{"compound": "K3Bi2MnSe6", "space_group": "#12", "method": "r²SCAN+rVV10", "magnetic moment [μB/atom]": 0.33}